Task: estimate the PBEsol result for InBiAu2Cu (P3m1, #156).
Answer: lowest optical phonon at the zone centre (negative if imaginary) 42.24 cm⁻¹

Q: What does PBEsol give for Zn2Ta (I4/mmm, #139)?
A: The lowest optical phonon at the zone centre (negative if imaginary) is 132.6 cm⁻¹, the resistivity from phonons at 300 K (in the basal plane) is 7.469 μΩ cm, the resistivity from phonons at 300 K (along c) is 28.07 μΩ cm, the electron-phonon coupling constant λ is 0.262 and the electrons' mean free path at 300 K is 14.49 nm.

Task: estimate the r2SCAN result for c-boron nitride (-0.5% uniaxial deformation along [111]).
Answer: lowest optical phonon at the zone centre (negative if imaginary) 1041 cm⁻¹, mean lattice thermal conductivity at 300 K 847.0 W/(m K), lattice thermal conductivity across the c axis at 300 K 835.9 W/(m K), lattice thermal conductivity along the c axis at 300 K 869.0 W/(m K) and mean lattice thermal conductivity at 300 K with a single isotope of each element 1871 W/(m K)
In experiments on unstrained BN (cubic, F-43m), the thermal conductivity is 6 W/(cm K) (300 K) and the thermal conductivity is 740 W/(m K) (296 K).

Task: estimate the HSE06 result for SrPbFeBiO6 (F-43m) (on the lattice of SrPbFeNbO6).
Answer: lowest optical phonon at the zone centre (negative if imaginary) -176.8 cm⁻¹

Q: What does r²SCAN+rVV10 give for SnSbTe3 (P21/m) (on the lattice of GeSbTe3)?
A: The lowest optical phonon at the zone centre (negative if imaginary) is 35.90 cm⁻¹.

Q: What does PBEsol give for Al2Ga2In3As7 (R3m, #160)?
A: The lowest optical phonon at the zone centre (negative if imaginary) is 28.61 cm⁻¹.

Q: What does PET-OMat-S (machine-learned potential) give for CoTi2 (I4/mcm, #140)?
A: The lowest optical phonon at the zone centre (negative if imaginary) is 107.4 cm⁻¹.

Task: estimate the HSE06 result for A15 PtV3 (+1.5% uniaxial deformation along [110]).
Answer: lowest optical phonon at the zone centre (negative if imaginary) 115.0 cm⁻¹